First-principles data

Crystal  Symmetry  Case  Theory  Remark  Energy of the cheapest swap of two unlike atoms [eV]
ScInSe2  #166  -  r2SCAN+rVV10  -  2.33
alpha-BaZn2As2  -  -  r2SCAN+rVV10  another defect is cheaper  3.20
ordered WTe1.5Se0.5  #156  elements: metals  r2SCAN+rVV10  -  6.32
SrRhBi2  #63  elements: metals  r2SCAN+rVV10  -  1.08